Simulation summary

Task: estimate the r²SCAN result for Yb2PdPtSb2 in Pmn21 (2 + 2 superlattice).
Answer: average distance from Pd to its 8 nearest neighbors 2.846 Å